Calculated properties

vdW-DF-C09 gives F₆INa (space group R3̄, rhombohedral) a volume of the conventional unit cell (hexagonal axes, 24 atoms) of 346.3 Å³.
WC predicts that LaLiO₂ (space group R3̄m, rhombohedral) has a unit cell volume (hexagonal axes) of 169.8 Å³, a number of formula units Z of 3 and a volume per atom of 14.15 Å³.
r2SCAN meta-GGA predicts that InO₃Sc (space group R3̄, rhombohedral) has a unit-cell volume (hexagonal axes) of 369.0 Å³ and a number of formula units Z of 6.
r2SCAN+U predicts that Cr₃CuO₁₆P₄ (space group Pm, monoclinic) has a unit-cell volume of 260.2 Å³ and a number of formula units Z of 1.
DFT (PBEsol) predicts that hcp Ru (space group P63/mmc) has a cell volume V (2 atoms) of 26.63 Å³ and a volume per atom of 13.32 Å³.
PET-MAD-S 1.6 (machine-learned potential) gives tellurium (space group C2/m, monoclinic) a volume of the unit cell of 64.92 Å³, a number of atoms in the cell of 2 and a volume per atom of 32.46 Å³.
PET-OMat-S (machine-learned potential) predicts that AlCrH₆ (space group R3̄, rhombohedral) has a cell volume (hexagonal axes, Z = 3) of 207.8 Å³.
MACE-MPA-0 (machine-learned potential) predicts that MgPb2SnTe4 (space group P2/m) has a cell volume V of 261.1 Å³ and a number of formula units Z of 1.